Simulation summary

CuSO4·3H2O (#9) was studied in r²SCAN+rVV10, where its site-projected magnetic moment of Cu equals 0.74 Bohr magnetons. Within r2SCAN, Ca2NiIrSn2 (#72) is found to have a site-projected magnetic moment of Ni of 0.29 Bohr magnetons and a site-projected magnetic moment of Ir of 0.10 Bohr magnetons. Within r2SCAN, Zr4MnRu3 (#123) is found to have a site-projected magnetic moment of Mn of 3.36 Bohr magnetons. CoTc2O8 (#164) was studied in r²SCAN+U+rVV10, where its site-projected magnetic moment of Co equals 2.61 Bohr magnetons. Within r²SCAN+U, NaAg2PuCl6 (#148) is found to have a site-projected magnetic moment of Pu of 4.73 Bohr magnetons. Within r²SCAN+rVV10, Na2CaPuCl8 (P2/m) is found to have a site-projected magnetic moment of Pu of 3.87 Bohr magnetons. Within r2SCAN, Hf5Ti (#44) is found to have a site-projected magnetic moment of Ti of 0.34 Bohr magnetons. CaPu(BO3)2 (R-3) was studied in r2SCAN, where its site-projected magnetic moment of Pu equals 3.61 Bohr magnetons.